Simulation summary

With DFT (r2SCAN), we obtain for a neutral Na vacancy (site 2 of 2) in Na2LaYSe4 (P2/m) (32-atom cell) (remark: doubtful: the moment doesn't fit the electron count, so bands are partly filled on this k-mesh) a calculated widest gap near the Fermi level of 2.393 eV and a calculated gap between filled and empty levels of 0.000 eV.

With DFT (r2SCAN), we obtain for barylite-1O (BaBe2Si2O7) (temperature: 300 K) a frequency below which heat is carried in 100 nm grains (50%) of 154 cm-1 and a frequency below which heat is carried in 100 nm grains (90%) of 499 cm-1.